Simulation summary

* MgCd2Te3 (Imm2), temperature: 600, bands: hse06, carriers: electrons, doping: 19: r2SCAN's bands fitted to HSE06's (with spin-orbit coupling) band gap of the bands used, in HSE06 with spin-orbit coupling 1.84 eV